Formula  Space group  System  Theory  Remark  Result
Sc4Pd3PtBi4  P-43m  on the lattice of Gd4Pd3PtBi4  DFT (PBEsol)  -  lowest optical phonon at the zone centre (negative if imaginary) 61.33 cm⁻¹
hexagonal PrNiP  P63/mmc, hexagonal  -  r2SCAN meta-GGA  -  absorption of a small sphere in water (400 to 700 nm) 18 μm²/μm³; absorption of a small sphere in water (700 to 1350 nm) 7.9 μm²/μm³
SiO2(001) (P41212)/trigonal Pr2O2S(0001) heterostructure  -  -  r2SCAN+rVV10 with HSE06 band edges  4f levels left out  valence offset (film less substrate) -2.29 eV; conduction offset (film less substrate) 1.39 eV
cubic Fr2LiGdAt6  Fm-3m, cubic  -  r2SCAN+rVV10  -  formation energy -1.4 eV per atom